## Y3Mg3N (space group Fd-3m)
DFT-r2SCAN results
wavelength (dip in reflectance): 510 nm
reflectance (dip in reflectance): 43 %